| formula | case | method | remark | standard deviation over sites of the transition level above valence band (+2/+1) [eV] | standard deviation over sites of the transition level above valence band (+3/+1) [eV] |
|---|---|---|---|---|---|
| amorphous ZrO2 | interstitial Al | hybrid DFT (HSE06) | this method failed its lab check; a learned potential made the glass | 0.37 | 0.19 |